Computed values

RhMg3Y (P2_1/m) by r2SCAN => modulus of rigidity 20.9 GPa, elastic modulus 55.6 GPa, Poisson ratio (ν) 0.33, density 4.03 g/cm³, B 55.8 GPa, universal elastic anisotropy (AU) 3.9
CaGeTe2 (R-3m), P = 3 GPa by PBEsol => calculated energy band gap 1.4 eV
BaSi2P2 (P4_2mc), p-type transport by r2SCAN with spin–orbit coupling (remark: The undoped crystal's own electrons and holes change the coefficient by 10 μV/K or more up to 10¹⁸ per cm³ at 900 K, and the second set's often at heavier doping and lower temperature too. Those values hang on the gap, and on giving electrons and holes the same relaxation time. r2SCAN usually makes a gap too narrow. HSE06 gives these bands a gap of 1.33 eV) => absolute Seebeck coefficient S(T = 900 K) at doping level N = 1e+18 cm⁻³ 470 μV K⁻¹, absolute Seebeck coefficient S(T = 900 K) at doping level N = 1e+19 cm⁻³ 315 μV K⁻¹, absolute Seebeck coefficient S(T = 900 K) at doping level N = 1e+20 cm⁻³ 148 μV K⁻¹, absolute Seebeck coefficient S(T = 900 K) at doping level N = 1e+21 cm⁻³ 77 μV K⁻¹
C8H16HgMnN12S8 (I-4) by r2SCAN+rVV10 => energy above hull (E_hull) 87 meV per atom, energy of cohesion 4.21 eV atom⁻¹, density 2.19 g/cm³, E_form (SOC) -0.176 eV atom⁻¹
half-Heusler BiCuMg by HSE06 with spin–orbit coupling => Seebeck coefficient S (undoped, DOS scattering, 300 K) -2 μV K⁻¹, Seebeck coefficient S (undoped, DOS scattering, 600 K) -4 μV K⁻¹, Seebeck coefficient S (undoped, DOS scattering, 900 K) -6 μV K⁻¹
Ir3La4 (C2/m) by r2SCAN => formation enthalpy -0.7 eV atom⁻¹
moschelite (HgI) by r2SCAN+rVV10 => Hg 5d PDOS per atom integrated over occupied states 10, mercury 5d band centre (filled states only, valence band top at zero) -5.81 eV, I 5p PDOS per atom integrated over occupied states 5.5, iodine 5p band centre (filled states only, valence band top at zero) -1.62 eV
CoCeGeH (P4/nmm) by r2SCAN => density 7.37 g/cm³
Mg3Cs4H10 (Cmce), Al dopant on a Mg site (Al_Mg), Wyckoff position 4a (0, 0, 0) by DD-RSH-CAM (remark: further charges may be stable) => E(+/0) - E_VBM 4.86 eV, E_CBM - E(+/0) 0.79 eV, E(0/−) - E_VBM 5.19 eV, E_CBM - E(0/−) 0.46 eV
ZnBa2Ge2 (C2/m) by r2SCAN => D(EF) 0.43 per eV per atom
FePt3Ga (C2/c), (001) surface, 8.7 Å film by r2SCAN => surface energy σ 1.6 J m⁻²
HfZrTiTe6 (P312) by r2SCAN+rVV10 => density of states within about 0.4 eV of the Fermi energy 0.375 states/eV per atom
Ag5LaF8 (I-4m2), electron carriers by HSE06 with spin–orbit coupling => absolute Seebeck coefficient S(T = 600 K) at doping level N = 1e+18 cm⁻³ -506 μV K⁻¹, absolute Seebeck coefficient S(T = 600 K) at doping level N = 1e+19 cm⁻³ -310 μV K⁻¹, absolute Seebeck coefficient S(T = 600 K) at doping level N = 1e+20 cm⁻³ -133 μV K⁻¹
PbAgOBr (P4/nmm) by r2SCAN+rVV10 => formation enthalpy -0.8 eV atom⁻¹
johachidolite AlCaB3O7 by r2SCAN => incompressibility 198 GPa
In6NiRh5 (001) surface (P2/m), 13.7 Å thick film by r2SCAN+rVV10 => density of states within about 0.2 eV of the Fermi energy 0.397 states/eV per atom